{"compound": "RbK3ZnSb2", "space_group": "#194", "system": "121Sb Mössbauer effect", "method": "r2SCAN+rVV10", "δ(Sb) relative to InSb [mm/s]": 0.79, "antimony nuclear quadrupole coupling e²Qq [mm/s]": -4.30, "zz component of the Sb electric-field-gradient tensor in its principal axis system [×10²¹ V/m²]": 9.81, "asymmetry parameter of the electric field gradient at Sb": 0.00}
{"compound": "Hf3Zr3GeSb2", "space_group": "#189", "system": "121Sb Mössbauer effect", "method": "r²SCAN", "δ(Sb) relative to InSb [mm/s]": 2.46, "antimony nuclear quadrupole coupling e²Qq [mm/s]": -0.50, "zz component of the Sb electric-field-gradient tensor in its principal axis system [×10²¹ V/m²]": 1.15, "asymmetry parameter of the electric field gradient at Sb": 0.00}
{"compound": "MgSbF5", "space_group": "#14", "system": "121Sb Mössbauer effect", "method": "r²SCAN", "δ(Sb) relative to InSb [mm/s]": -8.23, "antimony nuclear quadrupole coupling e²Qq [mm/s]": 10.30, "zz component of the Sb electric-field-gradient tensor in its principal axis system [×10²¹ V/m²]": -23.5, "asymmetry parameter of the electric field gradient at Sb": 0.07}
{"compound": "AuGeSb2", "space_group": "#122", "system": "121Sb Mössbauer effect", "method": "r2SCAN+rVV10", "δ(Sb) relative to InSb [mm/s]": -0.73, "antimony nuclear quadrupole coupling e²Qq [mm/s]": 5.62, "zz component of the Sb electric-field-gradient tensor in its principal axis system [×10²¹ V/m²]": 12.8, "asymmetry parameter of the electric field gradient at Sb": 0.98}
{"compound": "Rb2KSbCl6", "space_group": "P21/c", "system": "121Sb Mössbauer spectrum", "method": "r2SCAN+rVV10", "δ(Sb) relative to InSb [mm/s]": -10.89, "antimony nuclear quadrupole coupling e²Qq [mm/s]": -0.45, "zz component of the Sb electric-field-gradient tensor in its principal axis system [×10²¹ V/m²]": 1.02, "asymmetry parameter of the electric field gradient at Sb": 0.71}
{"compound": "BaAcSbTe", "space_group": "#160", "system": "121Sb Mössbauer effect", "method": "r2SCAN+rVV10", "δ(Sb) relative to InSb [mm/s]": 1.19, "antimony nuclear quadrupole coupling e²Qq [mm/s]": -1.05, "zz component of the Sb electric-field-gradient tensor in its principal axis system [×10²¹ V/m²]": 2.40, "asymmetry parameter of the electric field gradient at Sb": 0.00}
{"compound": "La8Sb3AsTe4", "space_group": "#166", "system": "121Sb Mössbauer effect", "method": "r2SCAN+rVV10", "δ(Sb) relative to InSb [mm/s]": 1.20, "antimony nuclear quadrupole coupling e²Qq [mm/s]": -0.64, "zz component of the Sb electric-field-gradient tensor in its principal axis system [×10²¹ V/m²]": 1.47, "asymmetry parameter of the electric field gradient at Sb": 0.13}
{"compound": "PtSnSb", "space_group": "P2/m", "system": "121Sb Mössbauer spectrum", "method": "r²SCAN", "δ(Sb) relative to InSb [mm/s]": -0.25, "antimony nuclear quadrupole coupling e²Qq [mm/s]": -4.10, "zz component of the Sb electric-field-gradient tensor in its principal axis system [×10²¹ V/m²]": 9.36, "asymmetry parameter of the electric field gradient at Sb": 0.36}
{"compound": "Pd4CuSb", "space_group": "#12", "system": "121Sb Mössbauer effect", "method": "r²SCAN", "δ(Sb) relative to InSb [mm/s]": 1.40, "antimony nuclear quadrupole coupling e²Qq [mm/s]": -2.20, "zz component of the Sb electric-field-gradient tensor in its principal axis system [×10²¹ V/m²]": 5.03, "asymmetry parameter of the electric field gradient at Sb": 0.13}
{"compound": "SbTeAt", "space_group": "#12", "system": "121Sb Mössbauer effect", "method": "r2SCAN+rVV10", "δ(Sb) relative to InSb [mm/s]": -5.73, "antimony nuclear quadrupole coupling e²Qq [mm/s]": 6.29, "zz component of the Sb electric-field-gradient tensor in its principal axis system [×10²¹ V/m²]": -14.3, "asymmetry parameter of the electric field gradient at Sb": 0.11}
{"compound": "Y4NiSb", "space_group": "#11", "system": "121Sb Mössbauer effect", "method": "r²SCAN", "δ(Sb) relative to InSb [mm/s]": 1.34}
{"compound": "Au3Sb", "space_group": "#63", "system": "121Sb Mössbauer effect", "method": "r²SCAN", "δ(Sb) relative to InSb [mm/s]": -4.08, "antimony nuclear quadrupole coupling e²Qq [mm/s]": -3.58, "zz component of the Sb electric-field-gradient tensor in its principal axis system [×10²¹ V/m²]": 8.16, "asymmetry parameter of the electric field gradient at Sb": 0.07}
{"compound": "TmMo2SbO9", "space_group": "#15", "system": "121Sb Mössbauer effect", "method": "r²SCAN", "δ(Sb) relative to InSb [mm/s]": -3.78, "antimony nuclear quadrupole coupling e²Qq [mm/s]": 17.44, "zz component of the Sb electric-field-gradient tensor in its principal axis system [×10²¹ V/m²]": -39.8, "asymmetry parameter of the electric field gradient at Sb": 0.07}
{"compound": "PdPt4Sb", "space_group": "#2", "system": "121Sb Mössbauer effect", "method": "r²SCAN", "δ(Sb) relative to InSb [mm/s]": 1.42, "antimony nuclear quadrupole coupling e²Qq [mm/s]": 4.27, "zz component of the Sb electric-field-gradient tensor in its principal axis system [×10²¹ V/m²]": -9.75, "asymmetry parameter of the electric field gradient at Sb": 0.49}
{"compound": "CsGeSbTe3", "space_group": "#11", "system": "121Sb Mössbauer effect", "method": "r2SCAN+rVV10", "δ(Sb) relative to InSb [mm/s]": -6.99, "antimony nuclear quadrupole coupling e²Qq [mm/s]": -1.00, "zz component of the Sb electric-field-gradient tensor in its principal axis system [×10²¹ V/m²]": 2.27, "asymmetry parameter of the electric field gradient at Sb": 0.84}
{"compound": "CeSb", "space_group": "P4/mmm", "system": "121Sb Mössbauer spectrum", "method": "r2SCAN+rVV10", "δ(Sb) relative to InSb [mm/s]": 0.44, "antimony nuclear quadrupole coupling e²Qq [mm/s]": -8.82, "zz component of the Sb electric-field-gradient tensor in its principal axis system [×10²¹ V/m²]": 20.1}
{"compound": "Cd2SbAt", "space_group": "#122", "system": "121Sb Mössbauer effect", "method": "r2SCAN+rVV10", "δ(Sb) relative to InSb [mm/s]": 0.99, "antimony nuclear quadrupole coupling e²Qq [mm/s]": -0.22, "zz component of the Sb electric-field-gradient tensor in its principal axis system [×10²¹ V/m²]": 0.51, "asymmetry parameter of the electric field gradient at Sb": 0.00}
{"compound": "SnVSbO6", "space_group": "P-31c", "system": "121Sb Mössbauer spectrum", "method": "r²SCAN", "δ(Sb) relative to InSb [mm/s]": 7.88, "antimony nuclear quadrupole coupling e²Qq [mm/s]": -1.42, "zz component of the Sb electric-field-gradient tensor in its principal axis system [×10²¹ V/m²]": 3.24, "asymmetry parameter of the electric field gradient at Sb": 0.01}
{"compound": "Au2BiSb", "space_group": "#166", "system": "121Sb Mössbauer effect", "method": "r2SCAN+rVV10", "δ(Sb) relative to InSb [mm/s]": -1.64, "antimony nuclear quadrupole coupling e²Qq [mm/s]": -0.44, "zz component of the Sb electric-field-gradient tensor in its principal axis system [×10²¹ V/m²]": 0.99, "asymmetry parameter of the electric field gradient at Sb": 0.00}
{"compound": "Pd9Sb2Te", "space_group": "P4/mmm", "system": "121Sb Mössbauer spectrum", "method": "r²SCAN", "δ(Sb) relative to InSb [mm/s]": 0.67, "antimony nuclear quadrupole coupling e²Qq [mm/s]": 1.09, "zz component of the Sb electric-field-gradient tensor in its principal axis system [×10²¹ V/m²]": -2.48, "asymmetry parameter of the electric field gradient at Sb": 0.00}
{"compound": "Ti5CrSb2", "space_group": "#140", "system": "121Sb Mössbauer effect", "method": "r²SCAN", "δ(Sb) relative to InSb [mm/s]": 2.07, "antimony nuclear quadrupole coupling e²Qq [mm/s]": 5.66, "zz component of the Sb electric-field-gradient tensor in its principal axis system [×10²¹ V/m²]": 12.9, "asymmetry parameter of the electric field gradient at Sb": 0.99}
{"compound": "TlSbB2O6", "space_group": "Cc", "system": "121Sb Mössbauer spectrum", "method": "r²SCAN", "δ(Sb) relative to InSb [mm/s]": 9.05, "antimony nuclear quadrupole coupling e²Qq [mm/s]": 3.31, "zz component of the Sb electric-field-gradient tensor in its principal axis system [×10²¹ V/m²]": -7.55, "asymmetry parameter of the electric field gradient at Sb": 0.78}
{"compound": "ZrTi2Sb", "space_group": "#63", "system": "121Sb Mössbauer effect", "method": "r²SCAN", "δ(Sb) relative to InSb [mm/s]": 2.35, "antimony nuclear quadrupole coupling e²Qq [mm/s]": -0.64, "zz component of the Sb electric-field-gradient tensor in its principal axis system [×10²¹ V/m²]": 1.45, "asymmetry parameter of the electric field gradient at Sb": 0.03}
{"compound": "Bi3SbTe6", "space_group": "#11", "system": "121Sb Mössbauer effect", "method": "r2SCAN+rVV10", "δ(Sb) relative to InSb [mm/s]": -5.09, "antimony nuclear quadrupole coupling e²Qq [mm/s]": 5.22, "zz component of the Sb electric-field-gradient tensor in its principal axis system [×10²¹ V/m²]": -11.9, "asymmetry parameter of the electric field gradient at Sb": 0.15}
{"compound": "MgPd2Sb", "space_group": "#194", "system": "121Sb Mössbauer effect", "method": "r²SCAN", "δ(Sb) relative to InSb [mm/s]": 0.66, "antimony nuclear quadrupole coupling e²Qq [mm/s]": 3.15, "zz component of the Sb electric-field-gradient tensor in its principal axis system [×10²¹ V/m²]": -7.19, "asymmetry parameter of the electric field gradient at Sb": 0.00}
{"compound": "Ca2InSbAs", "space_group": "#11", "system": "121Sb Mössbauer effect", "method": "r2SCAN+rVV10", "δ(Sb) relative to InSb [mm/s]": -0.85, "antimony nuclear quadrupole coupling e²Qq [mm/s]": 13.28, "zz component of the Sb electric-field-gradient tensor in its principal axis system [×10²¹ V/m²]": -30.3, "asymmetry parameter of the electric field gradient at Sb": 0.53}
{"compound": "Rb2MgTlSb2", "space_group": "#72", "system": "121Sb Mössbauer effect", "method": "r2SCAN+rVV10", "δ(Sb) relative to InSb [mm/s]": 0.23, "antimony nuclear quadrupole coupling e²Qq [mm/s]": -9.74, "zz component of the Sb electric-field-gradient tensor in its principal axis system [×10²¹ V/m²]": 22.2, "asymmetry parameter of the electric field gradient at Sb": 0.48}
{"compound": "Li4CrSbPo2O12", "space_group": "P1", "system": "121Sb Mössbauer spectrum", "method": "r²SCAN", "δ(Sb) relative to InSb [mm/s]": 7.71, "antimony nuclear quadrupole coupling e²Qq [mm/s]": 3.94, "zz component of the Sb electric-field-gradient tensor in its principal axis system [×10²¹ V/m²]": -9.00, "asymmetry parameter of the electric field gradient at Sb": 0.07}